Simulation summary

1. B4 Mg1 (No. 62): r2SCAN0 unit cell volume (20 atoms) 175.8 Å³
2. Ag3 Se3 Sm1 (No. 148): r2SCAN unit cell volume (hexagonal axes) 1017 Å³, number of atoms in the cell 42, volume per atom 24.22 Å³
3. As1 Ga2 N1 (No. 156): PET-OMat-S+D3(BJ) (machine-learned potential) unit cell volume 134.2 Å³, number of formula units Z 2, volume per atom 16.78 Å³
4. La2 Se3 (No. 167): r2SCAN unit cell volume (hexagonal axes) 1010 Å³, number of atoms in the cell 30
5. Hg1 Se3 Sn1 Zn1 (No. 156): r2SCAN unit cell volume (Z = 1) 137.7 Å³
6. TaRuSi (Cmcm): MACE-MPA-0 (machine-learned potential) unit cell volume (Z = 4) 179.8 Å³, volume per atom 14.99 Å³
7. beta-GaSe (P63/mmc): PBE+D3(BJ) unit cell volume (8 atoms) 196.2 Å³
8. Ca3 Fe2 O9 Pb1 (No. 164): r2SCAN unit cell volume 188.8 Å³, number of atoms in the cell 15
9. La3 Os1 (No. 62): r2SCAN unit cell volume (16 atoms) 501.8 Å³
10. O1 Pb1 (No. 63): r2SCAN+rVV10 unit cell volume (Z = 4) 181.9 Å³
11. Ru4 Sc3 Ti1 (No. 229): r2SCAN unit cell volume (16 atoms) 252.6 Å³
12. Bi1 Ca2 Rh3 (No. 166): r2SCAN unit cell volume (hexagonal axes) 356.2 Å³, number of atoms in the cell 18, volume per atom 19.79 Å³
13. Hg1 Ir3 V2 (No. 123): PBEsol unit cell volume 87.95 Å³, number of formula units Z 1
14. O6 Pb1 Sr2 Ti1 (No. 87): PBE+U unit cell volume (Z = 2) 280.0 Å³
15. Nb3 O8 V2 (No. 2): r2SCAN unit cell volume 289.9 Å³, number of atoms in the cell 26
16. Ba2 Ca1 O6 Ru1 (No. 225): PBEsol (remark: not the ground state) unit cell volume (40 atoms) 567.8 Å³, volume per atom 14.20 Å³
17. Se1 Te1 Zr1 (No. 11): r2SCAN+D3(BJ) unit cell volume (6 atoms) 172.5 Å³
18. As1 Sc1 (No. 194): PBEsol unit cell volume (Z = 4) 161.0 Å³
19. Ge1 Si1 Sn2 (No. 115): MACE-MPA-0 (machine-learned potential) unit cell volume 111.3 Å³, number of formula units Z 1, volume per atom 27.84 Å³
20. Sr2Ge3O8 (P63mc): r2SCAN unit cell volume 341.4 Å³, number of formula units Z 2, volume per atom 13.13 Å³
21. PtRh2Zn (Cmmm): HSE06 unit cell volume (8 atoms) 111.6 Å³
22. Hf1 O3 Zn1 (No. 8): SevenNet-l3i5 (machine-learned potential) unit cell volume (20 atoms) 247.0 Å³, volume per atom 12.35 Å³
23. SrNbB4 (P6/mmm): r2SCAN unit cell volume (6 atoms) 67.14 Å³
24. Al2 Hg1 Se1 Te3 (No. 1): optPBE-vdW unit cell volume 225.4 Å³, number of formula units Z 1, volume per atom 32.20 Å³